Computed values

Tl3TmY2Te6 [C2/m] | r²SCAN+rVV10 | average electron effective mass 0.60 m0
film of fcc Ag(100) on fcc Al(100), fit 4 | r²SCAN+rVV10 | work of separation W_sep 2.06 J/m2 | shortest nearest-neighbor distance across the interface 2.56 Å | work function of Ag minus that of Al -0.0868 eV
triclinic YPSe3S [P-1], F(S) | r²SCAN+rVV10 with HSE06 band edges | number of singly occupied orbitals in the +1 charge state 0.00 | number of singly occupied orbitals in the 0 charge state 1 | number of singly occupied orbitals in the -1 charge state 0.00
BaNi2P2 [I4/mmm] | r²SCAN | plasma frequency 5.0 eV | vF,rms 0.52 ×10⁶ m/s | ω_log 15 meV | coupling-weighted RMS phonon energy 21 meV | product λ⟨ω²⟩ of electron-phonon coupling strength and mean-square phonon energy 280 meV² | median phonon energy weighted by α²F(ω)/ω 13 meV
CsPu3F10 [C2/m] | r²SCAN+U | average QTAIM charge of Cs 0.93 e | average QTAIM charge of Pu 2.36 e | average QTAIM charge of F -0.80 e
BaSrCu2O4 [Amm2], at 600 K | r²SCAN | frequency at 50% cumulative lattice thermal conductivity for 100 nm grains 70 1/cm | frequency at 90% cumulative lattice thermal conductivity for 100 nm grains 326 1/cm
hexagonal VW3Se8 [P-6m2], T/K = 300 | r²SCAN+rVV10 | Λ_median of heat-carrying phonons 130 nm | median group velocity vg of the heat carriers 2.6 km/s | κ-weighted median phonon relaxation time 43 ps
trigonal YAl2Ge2 [P-3m1], neutral V(Al), Al-rich regime | r²SCAN | formation energy of the unrelaxed defect 0.20 eV
MgMoNi14 [P4/mmm] | r²SCAN | magnitude of CQ(Mo) 0.228 MHz | highest ν_NQR(Mo) 0.068 MHz
triclinic C20H10N4O2 [P-1], 1 GPa | r²SCAN+D3(BJ) | a-axis lattice constant 3.589 Å | b-axis lattice constant 6.460 Å | c-axis lattice parameter 14.61 Å | crystal density 1.674 g/cm3 | average nearest-neighbor distance ⟨dNN⟩ 1.169 Å | shortest bond length from H to its first coordination sphere 1.028 Å
orthorhombic Mn2HfTaO8 [Cmmm] | HSE | maximum absolute local magnetic moment on Mn (atomic-sphere integration) 3.09 Bohr magnetons
tetragonal Sr2PdIn2Sn4 [I4/mmm], Ba(Sr), 1-in-8 replacement | GGA-PBEsol | substitution energy E_sub -0.3 eV